{"compound": "BaCaMgP2", "space_group": "Cmc2_1", "method": "LAK", "density [g/cm³]": 3.27, "energy above competing phases [meV/atom]": -10}
{"compound": "amorphous tin gallium tungsten zinc oxide (Ga/(Sn+Ga+W+Zn) = 0.12, W/(Sn+Ga+W+Zn) = 0.11, Zn/(Sn+Ga+W+Zn) = 0.1)", "method": "r2SCAN+rVV10", "remark": "a learned potential made the glass", "density [g/cm³]": 6.537, "Young's modulus [GPa]": 105.760, "mean coordination of the cations": 5.583, "mean bond length [Å]": 2.022, "formation energy [eV/atom]": -1.814}
{"compound": "vanadium disulfate", "space_group": "P1", "method": "r2SCAN+U", "density [g/cm³]": 2.87}
{"compound": "Zn8Be24PdTe31", "space_group": "R3m", "method": "r2SCAN", "density [g/cm³]": 5.24, "energy above competing phases [meV/atom]": 57, "cohesive energy [eV/atom]": 3.21}
{"compound": "Li2NiAlO4", "space_group": "P2/m", "method": "r2SCAN+U", "density [g/cm³]": 4.14}
{"compound": "Zr2Zn", "space_group": "I4/mmm", "method": "vdW-DF-cx", "density [g/cm³]": 6.94, "energy above competing phases [meV/atom]": 21, "states at Fermi level [per eV per atom]": 1.16}
{"compound": "Ge3Sb4", "space_group": "P-3m1", "method": "r2SCAN+rVV10", "density [g/cm³]": 6.08, "energy above competing phases [meV/atom]": 33, "cohesive energy [eV/atom]": 3.30, "states at Fermi level [per eV per atom]": 0.14}
{"compound": "Sc2RuAl3", "space_group": "P6_3/mmc", "method": "r2SCAN", "density [g/cm³]": 4.38, "energy above competing phases [meV/atom]": -57, "cohesive energy [eV/atom]": 4.89, "states at Fermi level [per eV per atom]": 0.64}